Simulation summary

Crystal  Space group  Functional  Remark  Result
tetragonal La4Pd3O8  I4/mmm, no. 139  PBEsol+DMFT  -  coefficient of the T-linear term in the electronic heat capacity 11.56 mJ/(mol K²)
hexagonal ScFe6Ge6  P6/mmm, no. 191  PBEsol+DMFT  not the ground state  coefficient of the T-linear term in the electronic heat capacity 241.7 mJ/(mol K²)
trigonal Ca3Ga3Ge3O14  P321, no. 150  r²SCAN  -  E_hull 97 meV/atom; cohesion energy 5.16 eV atom⁻¹; electronic DOS g(EF) 0.32 per eV per atom; Sommerfeld constant without mass enhancement 17.5 mJ/(mol K²); density 4.49 g/cm³
orthorhombic Y6MgPd2  Immm, no. 71  r²SCAN  -  E_hull 12 meV/atom; cohesion energy 4.29 eV atom⁻¹; electronic DOS g(EF) 0.93 per eV per atom; Sommerfeld constant without mass enhancement 19.71 mJ/(mol K²); density 5.21 g/cm³